DFT results

Compound, Symmetry, Theory, Result
In5Ga3Al2Sb10, "Pm, No. 6", PET-OMAD-S (machine-learned potential), cell volume V (20 atoms) 631.9 Å³; volume per atom 31.60 Å³
Ta3InC2, P63/mmc, r2SCAN meta-GGA, unit-cell volume 167.5 Å³; number of formula units Z 2; volume per atom 13.96 Å³
Li2TiN2, P-3m1, DFT (PBEsol), volume of the conventional unit cell (Z = 1) 43.26 Å³
Hg2SnSe4, "I-4, No. 82", DFT-LDA, volume of the conventional unit cell (14 atoms) 372.0 Å³
HfAg3C, Pm-3m, r2SCAN meta-GGA, unit cell volume (Z = 1) 81.17 Å³
SnGeCO6, "P312, No. 149", LAK, cell volume 82.58 Å³; number of atoms in the cell 9; volume per atom 9.175 Å³
VNb2, "P-3m1, No. 164", LAK, volume of the unit cell (Z = 1) 51.94 Å³
ScPaTiO6, "P-31c, No. 163", r2SCAN meta-GGA, unit cell volume (18 atoms) 222.5 Å³